Compound, Symmetry, Functional, Result
SiTeI, C2/m, r²SCAN+rVV10, EFG Vzz (Si) -3.03 ×10²¹ V/m²; asymmetry parameter of the electric field gradient at Si 0.15; EFG Vzz (Te) -60.9 ×10²¹ V/m²; asymmetry parameter of the electric field gradient at Te 0.43; EFG Vzz (I) 77.1 ×10²¹ V/m²; asymmetry parameter of the electric field gradient at I 0.08
Sc5Ni2RhIn2, P4/mbm, DFT-r2SCAN, EFG Vzz (Ni) -3.72 ×10²¹ V/m²; asymmetry parameter of the electric field gradient at Ni 0.56; Ni quadrupolar coupling constant CQ (absolute value) 14.6 MHz; Ni NQR frequency ν_NQR (highest line) 7.65 MHz; EFG Vzz (Rh) -1.28 ×10²¹ V/m²; asymmetry parameter of the electric field gradient at Rh 0.00
Ba3YSn2O9, P-3m1, DFT-r2SCAN, EFG Vzz (Y) -1.86 ×10²¹ V/m²; asymmetry parameter of the electric field gradient at Y 0.00; EFG Vzz (Sn) 1.43 ×10²¹ V/m²; asymmetry parameter of the electric field gradient at Sn 0.00
FrCuHfSe3, P21/m, r²SCAN+rVV10, EFG Vzz (Hf) -9.45 ×10²¹ V/m²; asymmetry parameter of the electric field gradient at Hf 0.39; Hf quadrupolar coupling constant CQ (absolute value) 770 MHz; Hf NQR frequency ν_NQR (highest line) 162 MHz
MnRh4Al3, I4/mmm, DFT-r2SCAN, EFG Vzz (Mn) -0.09 ×10²¹ V/m²; asymmetry parameter of the electric field gradient at Mn 0.00; Mn quadrupolar coupling constant CQ (absolute value) 0.725 MHz; Mn NQR frequency ν_NQR (highest line) 0.218 MHz; EFG Vzz (Rh) -1.19 ×10²¹ V/m²; asymmetry parameter of the electric field gradient at Rh 0.61
Ca4InGe3, Pmm2, DFT-r2SCAN, EFG Vzz (In) 4.51 ×10²¹ V/m²; asymmetry parameter of the electric field gradient at In 0.88; In quadrupolar coupling constant CQ (absolute value) 84.2 MHz; In NQR frequency ν_NQR (highest line) 13.1 MHz
tungstia (WO3), Pnma, DFT-r2SCAN, EFG Vzz (W) -0.61 ×10²¹ V/m²; asymmetry parameter of the electric field gradient at W 0.87
K6I3Br2Cl, C2/m, r²SCAN+rVV10, EFG Vzz (Br) -2.38 ×10²¹ V/m²; asymmetry parameter of the electric field gradient at Br 0.00; Br quadrupolar coupling constant CQ (absolute value) 17.8 MHz; Br NQR frequency ν_NQR (highest line) 8.90 MHz; EFG Vzz (Cl) -0.71 ×10²¹ V/m²; asymmetry parameter of the electric field gradient at Cl 0.02